Calculated properties

[r²SCAN] Hf3Zn2Al4 (space group C2/m): ρλ product along the least favorable axis = 42.6 ×10⁻¹⁶ Ω m²
[r²SCAN] Hf2RhZn (space group P4/mmm, tetragonal): ρλ product along the least favorable axis = 14.7 ×10⁻¹⁶ Ω m²
[r2SCAN+rVV10] NiAu2Sb6 (space group P-31m, trigonal): ρλ product along the least favorable axis = 20.3 ×10⁻¹⁶ Ω m²
[r²SCAN] Ca2Ag5Zn4 (space group Fmmm, orthorhombic): ρλ product along the least favorable axis = 16.9 ×10⁻¹⁶ Ω m²
[r²SCAN] Pd4Ag3Bi2 (space group P-3m1): ρλ product along the least favorable axis = 22.4 ×10⁻¹⁶ Ω m²
[r²SCAN] Sc4HfPt5 (space group P4/mmm, tetragonal): ρλ product along the least favorable axis = 11.0 ×10⁻¹⁶ Ω m²
[r²SCAN] TiFe5 (space group Cmmm, orthorhombic): ρλ product along the least favorable axis = 13.5 ×10⁻¹⁶ Ω m², transport spin polarization = 1 %
[r²SCAN] Ir5In6 (space group Immm, orthorhombic): ρλ product along the least favorable axis = 35.2 ×10⁻¹⁶ Ω m²
[r²SCAN] Co8Cu (space group I4/mmm, tetragonal): ρλ product along the least favorable axis = 8.26 ×10⁻¹⁶ Ω m², transport spin polarization = 59 %
[r²SCAN] Mg3Si2 (space group P4/mbm, tetragonal): ρλ product along the least favorable axis = 24.5 ×10⁻¹⁶ Ω m²
[r²SCAN] Sc2RhGa8 (space group P4/mmm, tetragonal): ρλ product along the least favorable axis = 20.8 ×10⁻¹⁶ Ω m²
[r²SCAN] Sc4B3C4 (space group Cmmm): ρλ product along the least favorable axis = 42.0 ×10⁻¹⁶ Ω m²
[r²SCAN] Mg2Rh5SiB2 (space group P4/mbm): ρλ product along the least favorable axis = 36.7 ×10⁻¹⁶ Ω m²
[r²SCAN] Ni6Zn5Sn (space group Cmmm): ρλ product along the least favorable axis = 13.6 ×10⁻¹⁶ Ω m²
[r²SCAN] Eu2RhIrSn4 (space group Amm2, orthorhombic): ρλ product along the least favorable axis = 27.7 ×10⁻¹⁶ Ω m², transport spin polarization = -34 %
[r²SCAN] SrAg2Ga3 (space group Cmcm, orthorhombic): ρλ product along the least favorable axis = 55.5 ×10⁻¹⁶ Ω m²